- Ag3FeO8V2 (C2/c): r2SCAN+U net magnetic moment 0.00 μB per formula unit
- Fe3InPt4 (Pmmm): HSE (remark: another spin order may be lower) magnetic moment 11.32 μB/formula unit
- Sr3Ce2PuN6 (C2/m): r²SCAN net magnetic moment 4.00 μB per formula unit
- GeN4Ta5 (P-6m2): r²SCAN total spin moment 0.00 μB per formula unit
- O3Ru (Cmcm): r2SCAN+rVV10 total magnetic moment 0.00 μB per formula unit
- CrO12Sc7 (C2/c): HSE (remark: the magnetic order is undecided) net magnetic moment per f.u. 3.0 Bohr magnetons
- Br6CsKRe (F-43m): HSE (remark: not the ground state) net magnetic moment 3.00 μB per formula unit
- LiOs (P-6m2): GGA-PBE net magnetic moment per f.u. 0.00 Bohr magnetons
- As4Ge3Tc3 (R-3m): r2SCAN+rVV10 total spin moment per formula unit 0.00 μB
- Se4SiZn2 (I-4): r2SCAN+rVV10 net magnetic moment 0.00 μB per formula unit
- Al4As3Sb (P-43m): HSEsol magnetic moment 0.00 μB/formula unit
- spessartine garnet Al2Mn3O12Si3: HSE (remark: in its own antiferromagnetic order) magnetic moment 0.00 μB/formula unit